DFT results

Compound; Space group; Method; Remark; Result
K2EuGeSe5; P2_1/c; HSE06+D3; -; net magnetic moment per formula unit 7.00 μB
(H3O)2NaAl3F12; Pmna; r2SCAN+rVV10; -; net magnetic moment 0.00 μB per formula unit
Mo5N6; P6_322; r2SCAN; -; net moment 0.00 μB/formula unit
Sr2YTaO6; Fm-3m; r2SCAN; -; magnetic moment 0.00 μB/formula unit
PdCrO4; Imma; r2SCAN; -; net moment per formula unit 0.00 μB
Cu2BeSnTe4; I-4; HSE06+D3; -; total magnetic moment 0.00 μB per formula unit
Ca6CoN5; P6_3/mcm; r2SCAN; -; magnetic moment 0.00 μB per formula unit
Fe3Mn2; I4/mmm; PBEsol; another spin order may be lower; net magnetic moment 8.09 μB/formula unit
Sr2CuCrO3S; P4/nmm; r2SCAN+rVV10; -; total spin moment 0.00 μB per formula unit
PbMnO2; R-3m; PBE+U; -; total magnetic moment 0.00 μB/formula unit
Al8C3N4; Cm; r2SCAN; -; total magnetic moment per formula unit 0.00 μB
Ba2ZrRuO6; Fm-3m; PBE; -; magnetic moment 1.97 μB/formula unit
MnZn3; Pm-3m; r2SCAN; not the ground state; total magnetic moment 3.28 μB per formula unit
GaAsHI; P3m1; r2SCAN+rVV10; -; magnetic moment 0.00 μB/formula unit
VWS2Te2; P3m1; r2SCAN; another spin order may be lower; total magnetic moment 1.01 μB/formula unit
BaMg2Cd2; P4/nmm; r2SCAN; -; net moment 0.00 μB per formula unit